Simulation summary

With PET-OMat-S (machine-learned potential), we obtain for molybdenum zirconium titanium nitride (Mo₂ZrTiN₄) (space group Pmm2) a unit cell volume of 83.72 Å³ and a number of formula units Z of 1.

Calculations on rock-salt sodium iodide with GGA-PBEsol yield a volume of the unit cell (Z = 4) of 263.2 Å³.

Calculations on α-manganese(II) sulfide (space group Fm3̄m) with WC (remark: not the ground state) yield a unit cell volume (Z = 4) of 123.6 Å³ and a volume per atom of 15.45 Å³.

Calculations on LaMn₂Ni₄ intermetallic (space group P6₃/mmc) with r²SCAN yield a unit cell volume of 413.8 Å³, a number of formula units Z of 4 and a volume per atom of 14.78 Å³.

With r²SCAN, we obtain for Rb₂CaSbO₃F₃ (space group R3m) a volume of the unit cell (hexagonal axes) of 478.2 Å³, a number of atoms in the cell of 30 and a volume per atom of 15.94 Å³.

Calculations on 3R-indium monoselenide with rev-vdW-DF2 yield a unit-cell volume (hexagonal axes, Z = 6) of 358.3 Å³ and a volume per atom of 29.86 Å³.

With r²SCAN, we obtain for NaAg₂Cd₄ intermetallic (space group I4/mmm) a cell volume V (14 atoms) of 296.8 Å³ and a volume per atom of 21.20 Å³.

With GGA-PBE, we obtain for manganese iron tin nitride (Mn₃Fe₃Sn₂N₂) (space group P4̄m2) a cell volume V (10 atoms) of 119.9 Å³.

With r²SCAN, we obtain for NaTl(BH₄)₂ (space group R3̄m) a cell volume (hexagonal axes) of 397.8 Å³ and a number of formula units Z of 3.

With r²SCAN, we obtain for Rb2S (space group Pnma) a conventional cell volume (12 atoms) of 422.4 Å³ and a volume per atom of 35.20 Å³.

Calculations on copper scandium gallium oxide (CuSc₂GaO₆) (space group C2/m) with r2SCAN+U yield a unit cell volume (20 atoms) of 215.6 Å³.

With GGA-PBEsol, we obtain for CdZn₉ intermetallic (space group Amm2) a cell volume V of 295.1 Å³, a number of atoms in the cell of 20 and a volume per atom of 14.75 Å³.